r2SCAN meta-GGA run on RbFeZnP₂ in Cccm finished: density = 4.08 g/cm³, cohesive energy = 3.23 eV/atom